Calculated properties

At the r2SCAN+rVV10 with HSE06 band edges level, cubic ScNiBi(110) on a rock-salt KI(110) substrate shows an Ev(ScNiBi) - Ev(KI) of 3.84 eV and an Ec(ScNiBi) - Ec(KI) of -0.67 eV.

At the r2SCAN+rVV10 with HSE06 band edges level, tetragonal LaOF(100) on a cubic Ge(100) substrate, lattice match 4 shows an Ev(LaOF) - Ev(Ge) of -3.74 eV and an Ec(LaOF) - Ec(Ge) of 1.98 eV.

At the r2SCAN+rVV10 with HSE06 band edges level, Pna21 MgGeN2(100) on Pbam Pb3O4(100) shows an Ev(MgGeN2) - Ev(Pb3O4) of 0.72 eV and an Ec(MgGeN2) - Ec(Pb3O4) of 3.15 eV.

At the r2SCAN+rVV10 with HSE06 band edges level, orthorhombic P(010) on a hexagonal InGaO3(10-12) substrate shows an Ev(P) - Ev(InGaO3) of 3.63 eV and an Ec(P) - Ec(InGaO3) of 0.73 eV.

At the r2SCAN+rVV10 with HSE06 band edges level, tetragonal Ag2BaGeS4(110) on a triclinic In4Sn3O12(001) substrate shows an Ev(Ag2BaGeS4) - Ev(In4Sn3O12) of 2.90 eV and an Ec(Ag2BaGeS4) - Ec(In4Sn3O12) of 1.74 eV.

At the r2SCAN+rVV10 with HSE06 band edges level, cation-ordered rock-salt Li3NbO4(110) on an orthorhombic BaZnF4(010) substrate shows an Ev(Li3NbO4) - Ev(BaZnF4) of 2.31 eV and an Ec(Li3NbO4) - Ec(BaZnF4) of 0.628 eV.

According to HSE, tetragonal InGaP2(112) [zincblende (110)] on a tetragonal Si3Ge(112) [diamond structure (110)] substrate (remark: not checked against measurements) has an Ev(InGaP2) - Ev(Si3Ge) of -0.46 eV and an Ec(InGaP2) - Ec(Si3Ge) of 0.50 eV.

At the r2SCAN+rVV10 with HSE06 band edges level, P3121 GeO2(01-11) on Ia-3 In2O3(100), fit 2 shows an Ev(GeO2) - Ev(In2O3) of -2.03 eV and an Ec(GeO2) - Ec(In2O3) of 0.798 eV.

At the r2SCAN+rVV10 with HSE06 band edges level, orthorhombic GeF2(101) on a hexagonal MoTe2(0001) substrate shows an Ev(GeF2) - Ev(MoTe2) of -1.94 eV and an Ec(GeF2) - Ec(MoTe2) of 1.99 eV.

At the r2SCAN+rVV10 with HSE06 band edges level, c-BN(100) on a tetragonal ZnP2(001) substrate shows an Ev(BN) - Ev(ZnP2) of -2.12 eV and an Ec(BN) - Ec(ZnP2) of 1.55 eV.

According to r2SCAN+rVV10 with HSE06 band edges, Fm-3m PbSe(100) on R-3m Sb2Te3(0001), fit 2 has an Ev(PbSe) - Ev(Sb2Te3) of 0.256 eV and an Ec(PbSe) - Ec(Sb2Te3) of 0.355 eV.

At the r2SCAN+rVV10 with HSE06 band edges level, monoclinic Al2O3(100) on a tetragonal ZnSiAs2(100) substrate shows an Ev(Al2O3) - Ev(ZnSiAs2) of -2.47 eV and an Ec(Al2O3) - Ec(ZnSiAs2) of 2.47 eV.